Computed values

When trigonal Sn2PtPd (P-3m1, #164) is calculated with r2SCAN, the unit cell volume is 80.90 Å³ and the number of formula units Z is 1.
When Au3Ga3Se5Te (Cm) is calculated with PBE+D3(BJ), the volume of the unit cell is 591.1 Å³ and the number of formula units Z is 2.
We ran r2SCAN on monoclinic OsTiCaO6 (C2, #5) and found that its unit-cell volume (Z = 4) is 454.0 Å³.
When monoclinic Al4In2AsP3Sb2 (C2, #5) is calculated with r2SCAN, the cell volume V (Z = 2) is 606.5 Å³.